Simulation summary

With r2SCAN and r2SCAN+rVV10, we obtain for monoclinic AuBrF₆ (space group P2₁) (remark: signs depend on the cell's orientation) a Pockels coefficient (r12) of 2.42 pm/V, a Pockels coefficient (r32) of 1.35 pm/V, a Pockels coefficient (r43) of 0.87 pm/V, a Pockels coefficient (r63) of -0.69 pm/V, a Pockels coefficient (r61) of -0.61 pm/V and a Pockels coefficient (r22) of -0.48 pm/V.
Calculations on O3-type NaVS₂ with HSE06 yield a calculated least direct gap of 1.42 eV.
Calculations on tetragonal CuZn₂AlS₄ (space group I4̄2m) (for T = 300 K) with r²SCAN yield a lattice thermal conductivity (a) of 12 W/(m K), a lattice thermal conductivity (b) of 12 W/(m K) and a lattice thermal conductivity (c) of 12 W/(m K).
Calculations on monoclinic C₁₆H₁₀AgClN₂O₄ (space group Pc) with r2SCAN+rVV10 yield a field gradient Vzz (Ag) of -17.6 ×10²¹ V/m², a field gradient's asymmetry (Ag) of 0.16, a field gradient Vzz (Cl) of -0.51 ×10²¹ V/m², a field gradient's asymmetry (Cl) of 0.80, a quadrupole coupling size (Cl) of 1.02 MHz and a highest NQR line (Cl) of 0.560 MHz.
With r2SCAN+U, we obtain for trigonal ZnSnVF₆ (space group P3̄1c) an other spins edge below the valence band top of 2.27 eV and an other spins edge above the conduction band bottom of 0.11 eV.
With HSE06+SOC, we obtain for holes in TlAgS (space group Pnma) a Seebeck coefficient at 300 K (doping 1e+18 per cm³) of 487 μV/K, a Seebeck coefficient at 300 K (doping 1e+19 per cm³) of 291 μV/K, a Seebeck coefficient at 300 K (doping 1e+20 per cm³) of 119 μV/K and a Seebeck coefficient at 300 K (doping 1e+21 per cm³) of 42 μV/K.
With r²SCAN, we obtain for hexagonal Ca₂PtGa₃ (space group P6₃/mmc) a width of hyperbolic range of 0.00 eV and a mean interband ε2 from 800 to 2500 nm of 27.
Calculations on trigonal Ti₃Mn₈Al (space group P3m1) with r²SCAN yield a formation energy of -0.13 eV per atom.
With r2SCAN shifted to the HSE06 gap, we obtain for monoclinic Li₂ZrSn₃S₆ (space group C2/m) a calculated onset above band gap of 0.60 eV, an onset of direct absorption at 10 per μm of 2.20 eV, a direct absorption at 589 nm of 5.8 per μm and an efficiency of an ideal solar cell 0.5 μm thick by direct absorption of 16.7 %.
With r²SCAN, we obtain for Ta3As (space group I-4) an electrons per atom (filled shells, Ta 5d) of 4.1, a band centre from the Fermi level (filled shells, Ta 5d) of -2.52 eV, an electrons per atom (filled shells, As 4s) of 1.4, a band centre from the Fermi level (filled shells, As 4s) of -13.13 eV, an electrons per atom (filled shells, As 4p) of 3.6 and a band centre from the Fermi level (filled shells, As 4p) of -5.44 eV.
With r²SCAN, we obtain for orthorhombic HgMnGeS₃ (space group Cmcm) a sizes of spin moments (with spin-orbit coupling, Mn) of 3.53 μB.
Calculations on tetragonal Mn₂Hf₂CSi₂ (space group I4/mmm) (ferromagnetic order) with HSE06 yield a density of states within about 0.4 eV of the Fermi level of 0.353 states/eV per atom, a spin polarisation near the Fermi level of 8.71 % and a largest spin moment on one atom of 1.585 μB.
Calculations on monoclinic BiCu₂O₃ (space group C2/m) with r2SCAN+U yield a nearest neighbours (Cu–O) of 1.83 Å and a nearest neighbours (Bi–O) of 2.24 Å.
Calculations on BeO (space group P42/mnm) (-1% uniaxial strain along [110]) with HSE06 yield a calculated smallest direct gap of 9.262 eV, an energy relative to the unstrained cell of 0.807 meV/atom and a uniaxial stress, positive in tension of -3.649 GPa. When unstrained BeO (bromellite, P63mc) is measured, the band gap is 10.2 eV.
With HSE06, we obtain for TiNbMoCu (space group F-43m) (+1% biaxial strain in the (001) plane) a calculated band gap of 0.00 eV.
Calculations on hexagonal AgCuAl₂O₄ (space group P6̄m2) with r²SCAN yield a rms displacement at 298 K (Ag, c) of 0.061 Å, a rms displacement at 298 K (Ag, perpendicular to c) of 0.080 Å, a rms displacement at 298 K (Cu, c) of 0.056 Å, a rms displacement at 298 K (Cu, perpendicular to c) of 0.101 Å, a rms displacement at 298 K (Al, c) of 0.064 Å and a rms displacement at 298 K (Al, perpendicular to c) of 0.057 Å.